First-principles data

Compound & Space group & System & Theory & a [Å] & c lattice constant [Å] & Average of the 3 shortest interatomic distances from the doping site [Å] & Relative change in mean atomic volume [%] \\
\hline
MnFeBr4 & R-3m & Se substituting for Br (next to 3 Mn), 1 in 16 & r2SCAN+rVV10 & 3.757 & 37.50 & 2.525 & -0.571 \\